{"formula": "triclinic Np3CmO8", "sg": "No. 2", "xc": "r²SCAN+U", "net magnetisation [μB per formula unit]": 15, "magnetic polarization J [T]": 1.09}